1. FeRhAu₂ (space group #99): DFT (r2SCAN) calculated band gap including spin-orbit coupling 0.00 eV
2. carbon (C) (space group #227), As-vacancy complex (As_C–V_C): hybrid DFT (HSE06) (+/0) CTL above the VBM 0.57 eV, (+/0) CTL below the CBM 4.73 eV, (0/−) CTL above the VBM 1.34 eV, (0/−) CTL below the CBM 3.96 eV
3. WRh₂Cu (space group #139): r2SCAN+SOC mean density of states in a window of roughly ±0.2 eV centred on E_F 0.423 states/eV per atom, mean carrier speed at the Fermi energy 5.719 10⁵ m/s
4. delafossite AgScO₂: r2SCAN+rVV10 volume 14 A^3/atom
5. BaCrCl₄ (space group #12): hybrid DFT (HSE06) calculated band gap 4.3 eV
6. NbNiZn₂ (space group #123): DFT (r2SCAN) average Bader charge of Nb 0.61 e, average Bader charge of Ni -0.29 e, average Bader charge of Zn -0.16 e
7. Ag₂GaAlSe₄ (space group #82): DFT (r2SCAN) ⟨ε_static⟩ 9.3, mean polar phonon frequency 28 meV, mean energy of the phonon modes ⟨E_ph⟩ 19 meV
8. Al₇BN₈ (space group #8): r2SCAN, of the electrons alone, at long wavelengths birefringence magnitude 0.037, real part of the refractive index 2.084